crystal & space group & case & functional & remark & result \\
\hline
chalcopyrite ZnGeAs2 & I-42d & V on Zn's site & r2SCAN with HSE06 band edges & - & zero-phonon line (ZPL) for hole capture at q = 0 0.62 eV; Franck–Condon shift for hole capture at charge 0 0.16 eV; avg. phonon energy (h⁺ capture at q = 0) 19 meV; lower bound on the Huang–Rhys factor S for hole capture in charge state 0 8.8; classical NMP hole-capture barrier (initial charge state 0) 0.31 eV; Eem (radiative h⁺ capture, initial charge 0) 0.45 eV \\
GeN4SiZn2 & #82 & point defect V_Ge & r2SCAN with HSE06 band edges & further charges may be stable & zero-phonon line for electron capture in charge state 0 2.11 eV; Franck–Condon relaxation energy on electron trapping by the 0 charge state 0.32 eV; avg. phonon energy (e⁻ capture at q = 0) 66 meV; lower bound on the Huang–Rhys factor S for electron capture in charge state 0 4.9; emission peak energy for radiative electron capture in charge state 0 1.79 eV \\
sinoite (N2OSi2) & - & point defect Cl_N & r2SCAN with HSE06 band edges & - & zero-phonon line (ZPL) for hole capture at q = -1 4.09 eV; photoluminescence linewidth at 300 K for recombination of a valence-band hole with the defect in charge state -1 0.75 eV \\
Ba3Sn2O7 & I4/mmm & Al on Sn's site & r2SCAN with HSE06 band edges & further charges may be stable & zero-phonon line for electron capture in charge state 0 2.29 eV; Franck–Condon relaxation energy on electron trapping by the 0 charge state 0.89 eV; avg. phonon energy (e⁻ capture at q = 0) 50 meV; lower bound on the Huang–Rhys factor S for electron capture in charge state 0 17.7; classical barrier for nonradiative electron capture in the 0 charge state 0.56 eV; emission peak energy for radiative electron capture in charge state 0 1.41 eV \\